DFT-HSE06 run on AuZn2Al [I-4m2] finished: elastic modulus C44 = -22.84 GPa
MACE-MPA-0+D3(BJ) (machine-learned potential) run on AuInGeS₄ [I4̄, #82] finished: elastic modulus C44 = 5.74 GPa, νH = 0.412, polycrystalline P-wave velocity = 3.202 km/s, transverse acoustic velocity vT in polycrystalline form = 1.238 km/s, elastic Debye temperature θD = 145.9 K
PET-OMAD-S (machine-learned potential) run on BePbSb₂ [I4̄2d, #122] finished: elastic modulus C44 = 28.13 GPa, frequency of the highest optical mode at Γ in the computed cell = 494.1 cm⁻¹, νH = 0.303, polycrystalline P-wave velocity = 3.340 km/s, transverse acoustic velocity vT in polycrystalline form = 1.775 km/s, elastic Debye temperature θD = 193.2 K
SevenNet-l3i5 (machine-learned potential) run on Zr2SiSb3 [P-4m2] finished: elastic modulus C44 = 24.90 GPa, νH = 0.333, polycrystalline P-wave velocity = 4.373 km/s, transverse acoustic velocity vT in polycrystalline form = 2.191 km/s, elastic Debye temperature θD = 259.6 K
PET-OMat-S (machine-learned potential) run on YInN2 [P3m1] finished: elastic modulus C44 = 42.78 GPa, νH = 0.343, polycrystalline P-wave velocity = 5.300 km/s, transverse acoustic velocity vT in polycrystalline form = 2.594 km/s, elastic Debye temperature θD = 336.3 K
MACE-MPA-0 (machine-learned potential) run on LaRh₂O₆ [P3̄1m, #162] finished: elastic modulus C44 = 45.62 GPa, frequency of the highest optical mode at Γ in the computed cell = 607.9 cm⁻¹, νH = 0.349, polycrystalline P-wave velocity = 5.683 km/s, transverse acoustic velocity vT in polycrystalline form = 2.735 km/s, elastic Debye temperature θD = 383.0 K
PET-OMat-S (machine-learned potential) run on HfZrSi [P4/nmm] finished: elastic modulus C44 = 65.10 GPa, νH = 0.358
PET-OMat-S (machine-learned potential) run on ScZrCoZn [P4mm, #99] finished: elastic modulus C44 = 38.05 GPa, νH = 0.335, polycrystalline P-wave velocity = 4.810 km/s, transverse acoustic velocity vT in polycrystalline form = 2.394 km/s, elastic Debye temperature θD = 309.4 K
MACE-MPA-0 (machine-learned potential) run on In₂CoNiSn₂ [R3m, #160] finished: elastic modulus C44 = 41.17 GPa, νH = 0.283, polycrystalline P-wave velocity = 4.035 km/s, transverse acoustic velocity vT in polycrystalline form = 2.218 km/s, elastic Debye temperature θD = 271.6 K
PET-OMAD-S (machine-learned potential) run on Ga₄B₃N₇ [R3m, #160] finished: elastic modulus C44 = 116.6 GPa, νH = 0.290, Vickers hardness (empirical model) = 17.11 GPa, polycrystalline P-wave velocity = 8.412 km/s, transverse acoustic velocity vT in polycrystalline form = 4.576 km/s, elastic Debye temperature θD = 731.4 K
DFT-PBEsol run on CaScBi₂ [R3̄m, #166] finished: elastic modulus C44 = 33.10 GPa
DFT-PBEsol run on TiPdNiAl [F4̄3m, #216] finished: elastic modulus C44 = 78.05 GPa, νH = 0.381, polycrystalline P-wave velocity = 5.700 km/s, transverse acoustic velocity vT in polycrystalline form = 2.500 km/s, elastic Debye temperature θD = 351.8 K